When Ca2Pd2Au (space group C2/c) is calculated with r²SCAN, the Ca 3d partial density of states at the Fermi level per eV per Ca atom is 0.19, the Pd 4d partial density of states at the Fermi level per eV per Pd atom is 0.094 and the Au 5d partial density of states at the Fermi level per eV per Au atom is 0.052.
We ran r²SCAN on GaPd4Ba2Ge3 (space group P-4m2) and found that its Ba 5d partial density of states at the Fermi level per eV per Ba atom is 0.64, its Pd 4d partial density of states at the Fermi level per eV per Pd atom is 0.33, its Ga 4s partial density of states at the Fermi level per eV per Ga atom is 0.056, its Ga 4p partial density of states at the Fermi level per eV per Ga atom is 0.86, its Ge 4s partial density of states at the Fermi level per eV per Ge atom is 0.052 and its Ge 4p partial density of states at the Fermi level per eV per Ge atom is 0.82.
We ran r²SCAN on Sc6PtGa5 (space group Cmmm) and found that its Sc 3d partial density of states at the Fermi level per eV per Sc atom is 0.60, its Pt 5d partial density of states at the Fermi level per eV per Pt atom is 0.61, its Ga 4s partial density of states at the Fermi level per eV per Ga atom is 0.049 and its Ga 4p partial density of states at the Fermi level per eV per Ga atom is 0.21.
We ran r²SCAN on AlAuTi4C2 (space group P-6m2) and found that its Ti 3d partial density of states at the Fermi level per eV per Ti atom is 0.90, its Au 5d partial density of states at the Fermi level per eV per Au atom is 0.076, its Al 3p partial density of states at the Fermi level per eV per Al atom is 0.15 and its C 2p partial density of states at the Fermi level per eV per C atom is 0.069.
We ran r²SCAN on Al6Fe6Y (space group Immm) and found that its Y 4d partial density of states at the Fermi level per eV per Y atom is 0.41, its Fe 3d partial density of states at the Fermi level per eV per Fe atom is 0.58 and its Al 3p partial density of states at the Fermi level per eV per Al atom is 0.24.
We ran r²SCAN on Sc6RuAl (space group I4/mmm) and found that its Sc 3d partial density of states at the Fermi level per eV per Sc atom is 0.48, its Ru 4d partial density of states at the Fermi level per eV per Ru atom is 0.29 and its Al 3p partial density of states at the Fermi level per eV per Al atom is 0.14.
When Ga4Cu2Sc3 (space group C2/m) is calculated with r²SCAN, the Sc 3d partial density of states at the Fermi level per eV per Sc atom is 0.87, the Cu 3d partial density of states at the Fermi level per eV per Cu atom is 0.12, the Ga 4s partial density of states at the Fermi level per eV per Ga atom is 0.021 and the Ga 4p partial density of states at the Fermi level per eV per Ga atom is 0.22.
When ordered Hf0.5Ti0.5Al (space group P4/mmm) is calculated with r²SCAN, the Hf 5d partial density of states at the Fermi level per eV per Hf atom is 0.88, the Ti 3d partial density of states at the Fermi level per eV per Ti atom is 1.44 and the Al 3p partial density of states at the Fermi level per eV per Al atom is 0.22.